formula, symmetry, method, result
YGa3N4, P3m1, r²SCAN, unit cell volume (16 atoms) 198.6 Å³; volume per atom 12.41 Å³
TaP2Se6, R3, r2SCAN+rVV10, unit cell volume (hexagonal axes) 671.2 Å³; number of atoms in the cell 27; volume per atom 24.86 Å³
CuWS4, P2/c, PET-MAD-S 1.6 (machine-learned potential), unit cell volume (12 atoms) 216.6 Å³
Cu2InGaO4, "P-3m1, no. 164", GGA-PBEsol, unit cell volume 97.70 Å³; number of atoms in the cell 8
Ba2La2SiGe3, "Cm, no. 8", GGA-PBEsol, unit cell volume (16 atoms) 458.4 Å³
Sr2InRh3O8, R3m, PBE0-1/3, "unit cell volume (hexagonal axes, Z = 3) 584.3 Å³"
NbFe6Si6, "P6/mmm, no. 191", GGA-PBEsol, unit cell volume (13 atoms) 152.3 Å³
B1 ScN, -, GGA-PBE, unit cell volume 92.23 Å³; number of atoms in the cell 8
K2HfGeO5, "Cmcm, no. 63", r2SCAN+rVV10, unit cell volume 515.9 Å³; number of formula units Z 4
Pb5CdS6, C2/m, GGA-PBEsol, unit cell volume 592.9 Å³; number of formula units Z 2; volume per atom 24.70 Å³
NaLi2As, I-4m2, r²SCAN, unit cell volume 400.8 Å³; number of atoms in the cell 24
Ga4Al2P3N3, "Pm, no. 6", PET-OMat-S (machine-learned potential), unit cell volume 187.9 Å³; number of atoms in the cell 12; volume per atom 15.66 Å³
TaNbPt14, "P4/mmm, no. 123", r²SCAN, unit cell volume 247.5 Å³; number of formula units Z 1; volume per atom 15.47 Å³
Mg3SeO6, R-3, GGA-PBEsol, unit cell volume (hexagonal axes) 615.5 Å³; number of formula units Z 6; volume per atom 10.26 Å³
Pt3Fe, "P4/mmm, no. 123", GGA-PBE, unit cell volume (Z = 1) 59.63 Å³; volume per atom 14.91 Å³
NbNi2Pd, "I4/mmm, no. 139", r2SCAN+rVV10, unit cell volume 104.5 Å³; number of formula units Z 2; volume per atom 13.06 Å³
W2InGaO8, "Imm2, no. 44", r²SCAN, unit cell volume 271.8 Å³; number of formula units Z 2
La2ScZr4S10, "Cm, no. 8", r²SCAN, unit cell volume 719.4 Å³; number of formula units Z 2; volume per atom 21.16 Å³
MoZr5N5, C2/m, GGA-PBEsol, unit cell volume (22 atoms) 274.5 Å³
Sr2Ca2Mg2AsP3, "Cm, no. 8", GGA-PBEsol, unit cell volume 490.3 Å³; number of formula units Z 2
ZnPb3, "P63/mmc, no. 194", GGA-PBEsol, unit cell volume 214.2 Å³; number of formula units Z 2
Ir4Rh4Zn4Al3In, "P-42m, no. 111", MACE-MPA-0 (machine-learned potential), unit cell volume 226.8 Å³; number of atoms in the cell 16; volume per atom 14.17 Å³
Ti2SnO6, "P-31m, no. 162", HSEsol, unit cell volume 93.96 Å³; number of atoms in the cell 9; volume per atom 10.44 Å³
CrFeB8, "P21/c, no. 14", GGA-PBE, unit cell volume 146.6 Å³; number of atoms in the cell 20
Y2N, "R-3m, no. 166", GGA-PBEsol, "unit cell volume (hexagonal axes, Z = 3) 182.9 Å³"
Mg2AlNb6C3, "Cm, no. 8", r²SCAN, unit cell volume (Z = 2) 370.6 Å³
Ba2LuTaS6, P21/c, HSE, unit cell volume (Z = 2) 496.8 Å³; volume per atom 24.84 Å³
AuSbTe, P213, r2SCAN+rVV10, unit cell volume 317.5 Å³; number of formula units Z 4; volume per atom 26.46 Å³
KNi5Sb2, "R-3m, no. 166", r2SCAN+rVV10, "unit cell volume (hexagonal axes, 24 atoms) 430.1 Å³; volume per atom 17.92 Å³"
Ti5B2Si, "I4/mcm, no. 140", r²SCAN, unit cell volume 429.0 Å³; number of atoms in the cell 32
Ga6P4AsSb, "P3m1, no. 156", HISS, unit cell volume (12 atoms) 260.0 Å³
NiH, "P63mc, no. 186", r²SCAN, unit cell volume 27.32 Å³; number of atoms in the cell 4; volume per atom 6.830 Å³